Calculated properties

formula; space group; theory; bulk modulus K [GPa]
HgZn2SeTe2; I-4m2; PET-OMat-S+D3(BJ) (machine-learned potential); 49